Q: What does r²SCAN give for Hf5C4N [Immm]?
A: The energy above the convex hull is 0.0 meV atom⁻¹, the cohesive energy of the solid is 8.01 eV atom⁻¹, the total DOS at the Fermi energy is 0.14 per eV per atom, the bare Sommerfeld coefficient is 3.3 mJ/(mol K²), the D_calc is 12.86 g/cm^3 and the energy of formation including the spin-orbit interaction is -1.301 eV atom⁻¹.

Task: estimate the r²SCAN result for monoclinic Ca3Ga4Ge2 [No. 12].
Answer: energy above the convex hull 4 meV atom⁻¹, cohesive energy of the solid 3.43 eV atom⁻¹, total DOS at the Fermi energy 0.24 per eV per atom, bare Sommerfeld coefficient 5.13 mJ/(mol K²) and D_calc 4.47 g/cm^3

Q: What does r²SCAN give for tetragonal Sc2MgAl [No. 123]?
A: The energy above the convex hull is 27 meV atom⁻¹, the cohesive energy of the solid is 3.61 eV atom⁻¹, the total DOS at the Fermi energy is 0.58 per eV per atom, the bare Sommerfeld coefficient is 5.44 mJ/(mol K²) and the D_calc is 2.78 g/cm^3.

Q: What does r²SCAN give for AlVMoO7 [Pnma]?
A: The vibrational entropy S_vib at T = 50 K is 12 J/(mol K), the vibrational entropy S_vib at T = 100 K is 43 J/(mol K), the vibrational entropy S_vib at T = 200 K is 113 J/(mol K), the vibrational entropy S_vib at T = 298 K is 175 J/(mol K), the vibrational entropy S_vib at T = 600 K is 315 J/(mol K) and the vibrational entropy S_vib at T = 1000 K is 433 J/(mol K).

Q: What does PBEsol+DMFT give for PdCuAsO [P4/nmm]?
A: The electronic specific heat coefficient C_el/T is 10.752 mJ/(mol K²).

Q: What does PET-OMAD-S (machine-learned potential) give for orthorhombic RhPt3 [No. 47]?
A: The softest optical mode frequency at q = 0 (negative if unstable) is 87.89 cm⁻¹, the mean linear expansion coefficient α at 300 K is 8.047 ppm/°C, the Grüneisen constant γ at 300 K is 2.405, the molar heat capacity at constant pressure and 300 K is 97.64 J/(mol K) and the entropy (298.15 K) is 148.88 J/(mol K).

Q: What does PBEsol+DMFT give for rhombohedral ordered VSe0.25S1.75 [No. 160]?
A: The electronic specific heat coefficient C_el/T is 8.511 mJ/(mol K²).

Task: estimate the PBEsol+DMFT at 600 K with a fixed double counting result for tetragonal TiTaAl6 [No. 123].
Answer: spectral weight on magnetic ions normalised to the total at the poorer edge of the DMFT energy gap, assigned 0 if there is no gap or a broad band sets it 0.00 % and electronic heat capacity coefficient by DMFT 5.28 mJ/(mol K²)

Q: What does r²SCAN give for rhombohedral Ba2CaB6O12 [No. 148]?
A: The vibrational entropy S_vib at T = 50 K is 34 J/(mol K), the vibrational entropy S_vib at T = 100 K is 109 J/(mol K), the vibrational entropy S_vib at T = 200 K is 246 J/(mol K), the vibrational entropy S_vib at T = 298 K is 359 J/(mol K), the vibrational entropy S_vib at T = 600 K is 620 J/(mol K) and the vibrational entropy S_vib at T = 1000 K is 853 J/(mol K).

Task: estimate the r²SCAN result for orthorhombic MgNi6Al5 [No. 71].
Answer: energy above the convex hull 6 meV atom⁻¹, cohesive energy of the solid 4.55 eV atom⁻¹, total DOS at the Fermi energy 0.43 per eV per atom, bare Sommerfeld coefficient 12.2 mJ/(mol K²) and D_calc 5.89 g/cm^3

Task: estimate the r²SCAN result for rhombohedral CuZn2GaSe4 [No. 160].
Answer: energy above the convex hull 107 meV atom⁻¹, cohesive energy of the solid 3.08 eV atom⁻¹, total DOS at the Fermi energy 0.25 per eV per atom, bare Sommerfeld coefficient 4.64 mJ/(mol K²) and D_calc 5.30 g/cm^3

Task: estimate the PBEsol+DMFT result for rhombohedral Ir2Cu2Pd [No. 166].
Answer: electronic specific heat coefficient C_el/T 8.485 mJ/(mol K²)

Task: estimate the r²SCAN result for orthorhombic Cu8Au4In [No. 25].
Answer: energy above the convex hull 93 meV atom⁻¹, cohesive energy of the solid 3.62 eV atom⁻¹, total DOS at the Fermi energy 0.32 per eV per atom, bare Sommerfeld coefficient 9.6 mJ/(mol K²), D_calc 12.23 g/cm^3 and energy of formation including the spin-orbit interaction 0.002 eV atom⁻¹

Q: What does r2SCAN+rVV10 give for trigonal CaRe3(OH)3S4·3H2O [No. 147]?
A: The C_V at 50 K is 55 J/(mol K), the C_V at 100 K is 147 J/(mol K), the C_V at 200 K is 283 J/(mol K), the C_V at 298 K is 354 J/(mol K), the C_V at 600 K is 442 J/(mol K) and the C_V at 1000 K is 488 J/(mol K).

Q: What does PBEsol+DMFT give for tetragonal Pt5NiAu4 [No. 123]?
A: The electronic specific heat coefficient C_el/T is 40.21 mJ/(mol K²).

Task: estimate the r²SCAN result for BeS [P42/mnm].
Answer: vibrational entropy S_vib at T = 50 K 1.0 J/(mol K), vibrational entropy S_vib at T = 100 K 5.4 J/(mol K), vibrational entropy S_vib at T = 200 K 18.8 J/(mol K), vibrational entropy S_vib at T = 298 K 31.6 J/(mol K), vibrational entropy S_vib at T = 600 K 61.0 J/(mol K) and vibrational entropy S_vib at T = 1000 K 85.0 J/(mol K)
In the lab, BeS (F-43m) shows a standard entropy of 8.4 cal/(mol K) (298 K).